Simulation summary

At the r2SCAN+rVV10 level, BaSiSe$_{3}$ (space group C2/m) shows a theoretical minimum direct energy gap of 2.60 eV.